PdTa5 (#2) by PET-OMat-S (machine-learned potential) -> unit-cell volume 106.6 Å³, number of formula units Z 1, volume per atom 17.77 Å³
In3AsSb2 (#156) by PBEsol -> volume of the conventional unit cell 194.9 Å³, number of atoms in the cell 6
NdScO3 (Pnma) by r2SCAN0 -> conventional cell volume (20 atoms) 256.2 Å³
TaN (#194) by r²SCAN -> unit cell volume 42.98 Å³, number of formula units Z 2
Fe2As (#38) by r²SCAN -> conventional cell volume 240.3 Å³, number of formula units Z 6
AuCuPdTi (#119) by SevenNet-0 (machine-learned potential) -> cell volume V 122.2 Å³, number of atoms in the cell 8
Mg6GaAl (P4/mmm) by PBEsol -> unit cell volume 162.7 Å³, number of atoms in the cell 8, volume per atom 20.34 Å³
ZrFe5Ge (Pmma) by r²SCAN -> volume of the unit cell 388.9 Å³, number of atoms in the cell 28
FeRbTe2 (#15) by GAM -> volume of the unit cell 623.9 Å³, number of atoms in the cell 16
Ta2Ti2Ba3KO12 (#115) by r²SCAN -> cell volume 260.4 Å³, number of formula units Z 1
AlV2As3 (#5) by r2SCAN+rVV10 -> conventional cell volume 2881 Å³, number of formula units Z 26, volume per atom 18.47 Å³
A15 Nb3Pb (Pm-3n) by BEEF-vdW -> volume of the unit cell 156.0 Å³, number of atoms in the cell 8, volume per atom 19.50 Å³
Ru2AlB2 (#127) by AM05 -> volume of the unit cell 101.0 Å³, number of formula units Z 2
defect chalcopyrite CdGa2Se4 (I-4) by r²SCAN -> unit cell volume 365.5 Å³, number of atoms in the cell 14, volume per atom 26.11 Å³
Mg5Cd2S7 (#160) by r²SCAN -> cell volume V (hexagonal axes, 42 atoms) 984.8 Å³, volume per atom 23.45 Å³
half-Heusler BiPtLu (#216) by PBE -> volume of the unit cell (12 atoms) 298.0 Å³, volume per atom 24.83 Å³
ScTbO3 (#62) by HSE06 -> cell volume (20 atoms) 245.8 Å³
Mn4Pd9In3 (I4/mmm) by r²SCAN -> conventional cell volume 505.6 Å³, number of formula units Z 2
NiIrBi6 (C2/m) by r2SCAN+rVV10 -> cell volume (Z = 4) 889.6 Å³
orthorhombic BaH2 by SCAN -> cell volume (Z = 4) 220.8 Å³, volume per atom 18.40 Å³
Al2Fe3Y (#65) by r²SCAN -> volume of the unit cell (12 atoms) 192.1 Å³
Pb2SnTiO6 (R3m) by PET-OMAD-S (machine-learned potential) -> unit-cell volume (hexagonal axes) 388.6 Å³, number of atoms in the cell 30
ZrAlCuS4 (#74) by r²SCAN -> cell volume (28 atoms) 532.8 Å³
SiGe (#26) by MACE-MPA-0 (machine-learned potential) -> unit cell volume 260.8 Å³, number of formula units Z 6
SnRh3 (#221) by TPSS -> volume of the unit cell 60.43 Å³, number of atoms in the cell 4
AuZrF6 (#225) by SevenNet-l3i5 (machine-learned potential) -> unit cell volume (Z = 4) 649.5 Å³, volume per atom 20.30 Å³
Al4IrCo3 (#229) by PET-OMat-S (machine-learned potential) -> unit cell volume 196.1 Å³, number of formula units Z 2, volume per atom 12.26 Å³
Al2Mg6O9 (#162) by r²SCAN -> unit cell volume (17 atoms) 157.1 Å³, volume per atom 9.240 Å³
Au8Cr (#139) by r²SCAN -> unit-cell volume 312.2 Å³, number of formula units Z 2
Sn2Hf5N3 (#166) by r²SCAN -> cell volume V (hexagonal axes, 30 atoms) 465.9 Å³
Na2HF (#123) by r²SCAN -> unit cell volume (Z = 1) 50.45 Å³
TiSrO3 (#194) by CHGNet 0.3.0 (machine-learned potential) -> cell volume V (30 atoms) 380.5 Å³, volume per atom 12.68 Å³